First-principles data

Q: What does HSE06+D3 give for SnO in Cmce (at 6 GPa)?
A: The distance from Sn to its farthest first-shell neighbor is 2.368 Å and the relative change in volume ΔV/V0 is -14.14 %.